Calculated properties

Calculations on orthorhombic YVS3 [#62] with r2SCAN yield a cell volume of 385.6 Å³ and a number of atoms in the cell of 20. With r2SCAN, we obtain for triclinic K4AuI2Cl [#2] a cell volume (16 atoms) of 633.0 Å³. Calculations on tetragonal YNi3Si3 [#139] with r2SCAN yield a cell volume of 379.7 Å³ and a number of atoms in the cell of 28. With r2SCAN, we obtain for LiNbPtZn [F-43m] a cell volume (Z = 4) of 232.7 Å³ and a volume per atom of 14.54 Å³.